{"compound": "BaRaTe6", "space_group": "P-4", "method": "DFT (PBEsol)", "bulk modulus B0 [GPa]": 33}